Calculations on rhombohedral perovskite lanthanum aluminate with r2SCAN yield an average sound velocity vm of 4.50 km s⁻¹, a max. P-wave velocity VP over all directions of 8.08 km s⁻¹, a slowest speed of sound in any crystal direction of 3.09 km s⁻¹, an acoustic impedance Z (polycrystal) of 47.6 MRayl and a Cahill minimum thermal conductivity κ_min at 300 K of 1.37 W m-1 K-1.